BiBr3 (space group P21/c, monoclinic) by r²SCAN+D4 -> crystal density 5.70 g/cm3, formation energy ΔE_cp relative to the most competing phases 24 meV per atom [measured: density = 5720 kg/m³ (298 K)]
LaIr2Si2 (space group I4/mmm) by DFT-r2SCAN -> crystal density 10.90 g/cm3, formation energy ΔE_cp relative to the most competing phases -87 meV per atom, cohesion energy 6.63 eV/atom, electronic density of states at the Fermi level N(E_F) 0.31 per eV per atom
ThOCl2 (space group R3m) by r²SCAN+rVV10 -> crystal density 5.83 g/cm3, cohesion energy 6.16 eV/atom
H2B4O7 (space group P21, monoclinic) by DFT-r2SCAN -> crystal density 2.86 g/cm3, cohesion energy 5.96 eV/atom
Cs2CoPdF6 (space group I4/mmm, tetragonal) by r²SCAN+rVV10 -> crystal density 5.84 g/cm3, cohesion energy 4.02 eV/atom
K2Zn(SO3)2 (space group R-3m, rhombohedral) by DFT-r2SCAN -> crystal density 2.34 g/cm3, cohesion energy 3.94 eV/atom
Y2Os3Be (space group R-3m, rhombohedral) by DFT-PBEsol -> crystal density 12.58 g/cm3, electronic density of states at the Fermi level N(E_F) 0.70 per eV per atom
KTlLu2O4 (space group R-3m, rhombohedral) by DFT-PBE -> crystal density 8.45 g/cm3, formation energy ΔE_cp relative to the most competing phases 49 meV per atom, cohesion energy 5.49 eV/atom